Calculated properties

calcium neptunate (CaNpO4) (Cmmm, #65) by r2SCAN+U → average volume per atom 15 A^3/atom
BaTeSe2 (P2/m, #10) by r2SCAN+rVV10 → mean net atomic charge of Ba from Bader analysis 1.40 e, mean net atomic charge of Te from Bader analysis 0.36 e, mean net atomic charge of Se from Bader analysis -0.88 e
RhGe4 (P3121, #152) by r2SCAN → C_abs/V of a small sphere in water (400–700 nm) 7.8 μm²/μm³, C_abs/V of a small sphere in water (700–1350 nm) 2.3 μm²/μm³
Ca2RuAgO6 (R3, #146) by r2SCAN → highest spin moment of any atom 1.243 Bohr magnetons
BaCaGa4O8 (Imm2, #44) by r2SCAN → ΔE_hull 0.0 meV/atom, atomization energy per atom 5.20 eV atom⁻¹, theoretical density 4.97 g/cc
LaCuAl2Si (I4mm, #107) by r2SCAN → La 5d projected DOS at the Fermi level (states/eV per La atom) 0.38, La 4f projected DOS at the Fermi level (states/eV per La atom) 0.11, Cu 3d projected DOS at the Fermi level (states/eV per Cu atom) 0.052, Al 3p projected DOS at the Fermi level (states/eV per Al atom) 0.14, Si 3p projected DOS at the Fermi level (states/eV per Si atom) 0.27
Ca3Fe3SbSi2O14 (P321, #150) by HSE06 → highest Fe on-site moment magnitude within atom-centered spheres 3.88 Bohr magnetons, highest O on-site moment magnitude within atom-centered spheres 0.15 Bohr magnetons
C4H12BrN (P4/nmm, #129) by r2SCAN+rVV10 → nearest-neighbour bond length d(C–H) 1.09 Å, nearest-neighbour bond length d(C–N) 1.49 Å, nearest-neighbour bond length d(H–Br) 2.82 Å